Compound & Space group & Functional & Result \\
\hline
YScTi2Ge2 & P4mm & DFT (r2SCAN) & convex hull distance ΔE$_{hull}$ 13 meV atom⁻¹; cohesive energy per atom 5.01 eV/atom; density of states at the Fermi energy 0.32 per eV per atom; bare linear specific-heat coefficient γ$_b$ 4.44 mJ/(mol K²); calculated density 5.21 g/cm³ \\
WRu4Ga3 & R-3m & DFT (r2SCAN) & convex hull distance ΔE$_{hull}$ 0.0 meV atom⁻¹; cohesive energy per atom 5.55 eV/atom; density of states at the Fermi energy 0.31 per eV per atom; bare linear specific-heat coefficient γ$_b$ 5.76 mJ/(mol K²); calculated density 11.95 g/cm³; energy of formation including the spin-orbit interaction -0.333 eV/atom \\
rhombohedral Zn$_6$NiIrBa$_2$ & R$\bar{3}$m & PBEsol+DMFT & Sommerfeld coefficient γ 8.09 mJ/(mol K²) \\
B2 GaNi & Pm$\bar{3}$m & DFT (r2SCAN) & vibrational entropy at 50 K 6.6 J/(mol K); vibrational entropy at 100 K 23.0 J/(mol K); vibrational entropy at 200 K 50.4 J/(mol K); vibrational entropy at 298 K 68.8 J/(mol K); vibrational entropy at 600 K 102.6 J/(mol K); vibrational entropy at 1000 K 128.0 J/(mol K) \\